Simulation summary

| formula | space group | functional | unit cell volume (12 atoms) [Å³] |
|---|---|---|---|
| CrFe2Ni9 intermetallic | P4/mmm | r²SCAN | 131.4 |